Calculated properties

Task: estimate the r2SCAN+rVV10 with HSE06 band edges result for cubic HfW<sub>2</sub>(100) on tetragonal HfO<sub>2</sub>(100) (remark: this method failed a lab check: a barrier's change between two metals on one substrate).
Answer: n-SBH 2.04 eV and p-SBH 4.26 eV

Q: What does r2SCAN+rVV10 with HSE06 band edges give for Ru(0001) on La-ended La2SiO5(010) (X1 oxyorthosilicate structure)?
A: The n-SBH is 2.40 eV.

Task: estimate the r2SCAN+rVV10 with HSE06 band edges result for fcc Ag(111) on cubic Li<sub>3</sub>Sb(111), lattice match 4 (remark: this method failed a lab check: a barrier's change between two metals on one substrate).
Answer: n-SBH 0.644 eV and p-SBH 0.385 eV

Task: estimate the r2SCAN+rVV10 with HSE06 band edges result for hexagonal MoC(10-10) on orthorhombic BaMgF<sub>4</sub>(010) (remark: this method failed a lab check: a barrier's change between two metals on one substrate).
Answer: n-SBH 4.74 eV and p-SBH 4.72 eV

Task: estimate the r2SCAN with hybrid band edges result for amorphous Y<sub>0.8</sub>Si<sub>0.2</sub>O<sub>1.6</sub>/ML WS<sub>2</sub> (remark: a learned potential made the glass; this method failed its lab check).
Answer: conduction band step from WS<sub>2</sub> to Y<sub>0.8</sub>Si<sub>0.2</sub>O<sub>1.6</sub> 3.107 eV and valence band step from Y<sub>0.8</sub>Si<sub>0.2</sub>O<sub>1.6</sub> to WS<sub>2</sub> 1.074 eV

Q: What does r2SCAN+rVV10 with HSE06 band edges give for fcc Al(110) on orthorhombic BaH<sub>2</sub>(100) (remark: this method failed a lab check: a barrier's change between two metals on one substrate)?
A: The n-SBH is 1.02 eV and the p-SBH is 2.86 eV.

Q: What does r2SCAN with HSE06 band edges give for NiSi on top of Si(111), with Sc segregated at the interface (remark: this method failed its lab check)?
A: The n-SBH is 0.29 eV and the p-SBH is 0.82 eV.

Task: estimate the r2SCAN+rVV10 with HSE06 band edges result for orthorhombic HfSi(001) on fluorite CaF<sub>2</sub>(111) (remark: this method failed a lab check: a barrier's change between two metals on one substrate).
Answer: n-SBH 2.75 eV and p-SBH 6.74 eV